Computed values

DFT (r2SCAN) run on BaCu9Ge4 (space group I4/mcm) finished: 5d-projected local density of states at the Fermi level per eV per barium atom = 0.32, 3d-projected local density of states at the Fermi level per eV per copper atom = 0.062, 4s-projected local density of states at the Fermi level per eV per germanium atom = 0.031, 4p-projected local density of states at the Fermi level per eV per germanium atom = 0.23
DFT (r2SCAN) run on Pd3ScLa (space group P2_1/c) finished: 5d-projected local density of states at the Fermi level per eV per lanthanum atom = 0.72, 4f-projected local density of states at the Fermi level per eV per lanthanum atom = 0.063, 3d-projected local density of states at the Fermi level per eV per scandium atom = 0.68, 4d-projected local density of states at the Fermi level per eV per palladium atom = 0.13
DFT (r2SCAN) run on PdHf2Si2 (space group P4/mbm) finished: 5d-projected local density of states at the Fermi level per eV per hafnium atom = 0.60, 4d-projected local density of states at the Fermi level per eV per palladium atom = 0.23, 3p-projected local density of states at the Fermi level per eV per silicon atom = 0.089
r2SCAN+rVV10 run on La4As2TeS (space group Imma) finished: 5d-projected local density of states at the Fermi level per eV per lanthanum atom = 0.58, 4f-projected local density of states at the Fermi level per eV per lanthanum atom = 0.098, 4s-projected local density of states at the Fermi level per eV per arsenic atom = 0.002, 4p-projected local density of states at the Fermi level per eV per arsenic atom = 0.066, 5s-projected local density of states at the Fermi level per eV per tellurium atom = 0.002, 5p-projected local density of states at the Fermi level per eV per tellurium atom = 0.068
DFT (r2SCAN) run on Zn6PdNi5 (space group Cmmm) finished: 3d-projected local density of states at the Fermi level per eV per nickel atom = 0.30, 4d-projected local density of states at the Fermi level per eV per palladium atom = 0.10, 3d-projected local density of states at the Fermi level per eV per zinc atom = 0.009
DFT (r2SCAN) run on Mn8Ta3Hf (space group P3m1) finished: 5d-projected local density of states at the Fermi level per eV per hafnium atom = 0.44, 5d-projected local density of states at the Fermi level per eV per tantalum atom = 0.71, 3d-projected local density of states at the Fermi level per eV per manganese atom = 0.56
DFT (r2SCAN) run on Sn2IrTi8 (space group Immm) finished: 3d-projected local density of states at the Fermi level per eV per titanium atom = 0.99, 5d-projected local density of states at the Fermi level per eV per iridium atom = 0.20, 5s-projected local density of states at the Fermi level per eV per tin atom = 0.016, 5p-projected local density of states at the Fermi level per eV per tin atom = 0.12
DFT (r2SCAN) run on AlFe8TaZr2 (space group R3m) finished: 4d-projected local density of states at the Fermi level per eV per zirconium atom = 0.40, 5d-projected local density of states at the Fermi level per eV per tantalum atom = 0.63, 3d-projected local density of states at the Fermi level per eV per iron atom = 0.47, 3p-projected local density of states at the Fermi level per eV per aluminum atom = 0.33
DFT (r2SCAN) run on NbPd14Sb (space group P4/mmm) finished: 4d-projected local density of states at the Fermi level per eV per niobium atom = 0.88, 4d-projected local density of states at the Fermi level per eV per palladium atom = 0.67, 5s-projected local density of states at the Fermi level per eV per antimony atom = 0.092, 5p-projected local density of states at the Fermi level per eV per antimony atom = 0.27
DFT (r2SCAN) run on GaCu2Ba2 (space group Immm) finished: 5d-projected local density of states at the Fermi level per eV per barium atom = 0.92, 3d-projected local density of states at the Fermi level per eV per copper atom = 0.12, 4s-projected local density of states at the Fermi level per eV per gallium atom = 0.029, 4p-projected local density of states at the Fermi level per eV per gallium atom = 1.10
DFT (r2SCAN) run on Rh3In2S2 (space group R-3m) finished: 4d-projected local density of states at the Fermi level per eV per rhodium atom = 0.56, 5s-projected local density of states at the Fermi level per eV per indium atom = 0.15, 5p-projected local density of states at the Fermi level per eV per indium atom = 0.33, 3p-projected local density of states at the Fermi level per eV per sulfur atom = 0.21
DFT (r2SCAN) run on SnIn2Pt3Ce3 (space group Amm2) finished: 5d-projected local density of states at the Fermi level per eV per cerium atom = 0.54, 4f-projected local density of states at the Fermi level per eV per cerium atom = 2.47, 5d-projected local density of states at the Fermi level per eV per platinum atom = 0.13, 5s-projected local density of states at the Fermi level per eV per indium atom = 0.024, 5p-projected local density of states at the Fermi level per eV per indium atom = 0.51, 5s-projected local density of states at the Fermi level per eV per tin atom = 0.015
DFT (r2SCAN) run on GaNi12B5 (space group Immm) finished: 3d-projected local density of states at the Fermi level per eV per nickel atom = 0.50, 4s-projected local density of states at the Fermi level per eV per gallium atom = 0.028, 4p-projected local density of states at the Fermi level per eV per gallium atom = 0.28, 2p-projected local density of states at the Fermi level per eV per boron atom = 0.21
DFT (r2SCAN) run on Zn3Fe2Hf3 (space group P-62m) finished: 5d-projected local density of states at the Fermi level per eV per hafnium atom = 0.68, 3d-projected local density of states at the Fermi level per eV per iron atom = 0.62, 3d-projected local density of states at the Fermi level per eV per zinc atom = 0.010
DFT (r2SCAN) run on Y6Ge2C (space group P2_1/c) finished: 4d-projected local density of states at the Fermi level per eV per yttrium atom = 0.74, 4s-projected local density of states at the Fermi level per eV per germanium atom = 0.013, 4p-projected local density of states at the Fermi level per eV per germanium atom = 0.11, 2p-projected local density of states at the Fermi level per eV per carbon atom = 0.088
DFT (r2SCAN) run on Ru4Sr7O19 (space group C2/m) finished: 4d-projected local density of states at the Fermi level per eV per strontium atom = 0.056, 4d-projected local density of states at the Fermi level per eV per ruthenium atom = 1.15, 2p-projected local density of states at the Fermi level per eV per oxygen atom = 0.36